DFT results

GGA-PBE predicts that GeSbCl [P3m1, #156] has a volume of the conventional unit cell of 83.23 Å³ and a number of formula units Z of 1. GGA-PBEsol predicts that Al2GaIn2N5 [R3m, #160] has a cell volume V (hexagonal axes) of 377.5 Å³, a number of atoms in the cell of 30 and a volume per atom of 12.58 Å³. CHGNet 0.3.0+D3(BJ) (machine-learned potential) gives AlSb a volume of the conventional unit cell of 230.3 Å³ and a number of formula units Z of 4. r2SCAN meta-GGA gives AlHoLaLi [F-43m, #216] a cell volume of 418.6 Å³ and a number of formula units Z of 4. GGA-PBEsol predicts that GeSi6C6Sn [R3m, #160] has a unit cell volume (hexagonal axes) of 511.8 Å³, a number of formula units Z of 3 and a volume per atom of 12.18 Å³. MS2 gives Sn6CuAg5 [P-3m1, #164] a conventional cell volume of 258.8 Å³, a number of formula units Z of 1 and a volume per atom of 21.57 Å³. GGA-PBEsol predicts that Cu3Al2 [C2/m] has a unit cell volume (Z = 2) of 127.1 Å³ and a volume per atom of 12.71 Å³. GGA-PBEsol predicts that Pd2Ni3In2 [C2/m] has a unit-cell volume (Z = 2) of 197.9 Å³. PET-MAD-S 1.6 (machine-learned potential) gives Al8C3Ge3 [Cm, #8] a unit cell volume of 450.8 Å³ and a number of atoms in the cell of 28. PBEsol+D3 gives CS2 [P42/mnm, #136] a cell volume (Z = 2) of 147.3 Å³. PBE+U predicts that PtEuLi4 [Pmma, #51] has a volume of the unit cell (12 atoms) of 248.8 Å³. r2SCAN meta-GGA gives MnFeAs [P-62m] a unit cell volume of 127.3 Å³ and a number of formula units Z of 3. GGA-PBEsol predicts that Zr2SnCaO6 [P4/mmm, #123] has a unit cell volume (Z = 1) of 139.3 Å³. SevenNet-0 (machine-learned potential) predicts that PbSi5C3Ge3 [P3m1, #156] (remark: doubtful: it relaxed to a cell whose proportions differ from the given one's by over 8%) has a conventional cell volume (Z = 1) of 201.9 Å³. MACE-MPA-0 (machine-learned potential) predicts that Sn3Se2O4 [C2, #5] has a unit cell volume of 447.7 Å³ and a number of atoms in the cell of 18. r2SCAN meta-GGA gives SnO2 [P42/nmc, #137] a unit cell volume of 68.38 Å³ and a number of atoms in the cell of 6. r2SCAN+rVV10 predicts that TaTe2Cl6 [C2/m] has a volume of the unit cell of 1087 Å³, a number of formula units Z of 4 and a volume per atom of 30.19 Å³. OFR2 predicts that SnAlZnSc [Pmmm, #47] has a unit cell volume of 73.23 Å³ and a number of atoms in the cell of 4. r2SCAN+U predicts that KU3O9 [Cmmm] has a unit cell volume (26 atoms) of 470.3 Å³ and a volume per atom of 18.09 Å³. r2SCAN meta-GGA gives PaCa2N3 [C2/c, #15] a volume of the unit cell (24 atoms) of 364.6 Å³. r2SCAN+rVV10 predicts that VTa2Si2Ge [Cmmm, #65] has a conventional cell volume of 179.6 Å³ and a number of atoms in the cell of 12. r2SCAN meta-GGA predicts that ordered Cs0.75Na0.25O2 [C2/m, #12] has a cell volume of 484.1 Å³ and a number of atoms in the cell of 24. r2SCAN meta-GGA gives W5V3 [P4/mmm, #123] a unit cell volume (Z = 1) of 118.4 Å³ and a volume per atom of 14.80 Å³. r2SCAN+rVV10 gives AlPSe3 [R-3, #148] a cell volume V (hexagonal axes) of 672.9 Å³ and a number of formula units Z of 6.